DFT results

We ran r²SCAN on Ga12RuY4 (space group Im-3m, No. 229) and found that its ρ_calc is 6.82 g/cm^3, its E_hull (compound itself excluded from the hull) is 30 meV atom⁻¹, its cohesive energy is 3.96 eV per atom and its density of states at the Fermi energy is 0.43 per eV per atom.

When Ca3Ge6Sr (space group Pm, No. 6) is calculated with r²SCAN, the ρ_calc is 3.750 g/cm^3, the mean nearest-neighbour (NN) spacing is 2.694 Å, the a is 6.602 Å, the cell parameter along the b axis is 4.341 Å, the c-axis lattice parameter is 9.948 Å and the lattice parameter β (conventional cell) is 91.22 °.

We ran r²SCAN on Cu5F2LiNa4O6 (space group P21/m, No. 11) and found that its ρ_calc is 4.40 g/cm^3, its E_hull (compound itself excluded from the hull) is 35 meV atom⁻¹, its cohesive energy is 3.92 eV per atom and its density of states at the Fermi energy is 0.13 per eV per atom.

When Ti12NiAl3 (space group P4/mmm) is calculated with r²SCAN, the ρ_calc is 4.56 g/cm^3.

We ran r²SCAN on GaInSe2 (space group R-3m, No. 166) and found that its ρ_calc is 5.960 g/cm^3 and its mean nearest-neighbour (NN) spacing is 2.847 Å.

We ran r2SCAN+rVV10 on LiTiW6Si14N28 (space group R3) and found that its ρ_calc is 6.11 g/cm^3, its E_hull (compound itself excluded from the hull) is 48 meV atom⁻¹, its cohesive energy is 6.35 eV per atom and its density of states at the Fermi energy is 0.10 per eV per atom.

When a-Co0.67B0.28C0.05 is calculated with r²SCAN (remark: a learned potential made the glass), the density d is 7.94 g/cm^3.

When PbSnO4 (space group P2/c) is calculated with r²SCAN, the ρ_calc is 8.43 g/cm^3 and the cohesive energy is 4.27 eV per atom.

We ran a learned potential on melt-quenched amorphous As0.15S0.85 and found that its volumetric mass density is 2.313 g/cm^3, its number density of atoms is 36.196 atoms/nm³ and its mean coordination number is 2.150.

When Co2Sc (space group P63/mmc, No. 194) is calculated with r²SCAN, the ρ_calc is 6.55 g/cm^3.

When MgSe3Zr (space group P21/m, No. 11) is calculated with r2SCAN+rVV10, the ρ_calc is 4.89 g/cm^3, the E_hull (compound itself excluded from the hull) is 14 meV atom⁻¹ and the cohesive energy is 4.70 eV per atom.

When melt-quenched amorphous Zr0.38Ta0.37Ti0.25O2.19 is calculated with r2SCAN+rVV10 (remark: a learned potential made the glass), the volumetric mass density is 6.110 g/cm^3, the tensile modulus is 110.206 GPa, the average number of nearest neighbors per cation is 6.031, the mean bond length ⟨d⟩ is 2.035 Å and the formation energy per atom (E_form) is -3.311 eV per atom.

We ran r2SCAN+rVV10 on melt-quenched amorphous Nb0.15Ta0.05Te0.8O2.1 (remark: a learned potential made the glass) and found that its volumetric mass density is 5.521 g/cm^3, its tensile modulus is 49.713 GPa, its average number of nearest neighbors per cation is 4.385, its mean bond length ⟨d⟩ is 1.967 Å and its formation energy per atom (E_form) is -1.492 eV per atom.

We ran r²SCAN on Li11Mg2N5 (space group P63/mmc, No. 194) and found that its ρ_calc is 1.98 g/cm^3, its E_hull (compound itself excluded from the hull) is 22 meV atom⁻¹ and its cohesive energy is 3.02 eV per atom.

We ran r²SCAN on InGaAlBSb4 (space group P222) and found that its ρ_calc is 5.355 g/cm^3, its mean nearest-neighbour (NN) spacing is 2.497 Å, its a is 5.986 Å, its cell parameter along the b axis is 6.039 Å, its c-axis lattice parameter is 6.085 Å and its average distance from Ga to its 4 nearest neighbors is 2.669 Å.

When BeO4W (space group I41/amd, No. 141) is calculated with r2SCAN+U, the ρ_calc is 7.90 g/cm^3 and the E_hull (compound itself excluded from the hull) is 91 meV atom⁻¹.